Calculations on tetragonal Al2Cu2PtIrZr2 (space group P-4m2) with DFT (PBEsol) yield a unit cell volume of 123.9 Å³ and a number of atoms in the cell of 8.
With r2SCAN+rVV10, we obtain for trigonal TiO2 (titanium dioxide) (space group P-3m1) a volume of the unit cell (Z = 1) of 34.50 Å³.
With PET-OMat-S (machine-learned potential), we obtain for orthorhombic Co7PtSi4 (space group Pmm2) a volume of the unit cell (Z = 1) of 136.4 Å³ and a volume per atom of 11.37 Å³.
With vdW-DF2, we obtain for D024 Pd3Zr (space group P63/mmc) a unit cell volume (16 atoms) of 284.6 Å³.
With DFT (PBEsol), we obtain for hexagonal ZnPdSm (space group P-62m) a unit cell volume (9 atoms) of 179.4 Å³.
With r2SCAN meta-GGA, we obtain for rhombohedral MnAg2SO6 (space group R3) a cell volume V (hexagonal axes) of 335.6 Å³, a number of atoms in the cell of 30 and a volume per atom of 11.19 Å³.
With optB86b-vdW, we obtain for cubic ZnCd3Se4 (space group P-43m) a volume of the unit cell of 219.1 Å³ and a number of formula units Z of 1.
Calculations on Li4ZnCd3As4 (space group P-43m) with WC yield a cell volume V of 233.2 Å³, a number of atoms in the cell of 12 and a volume per atom of 19.43 Å³.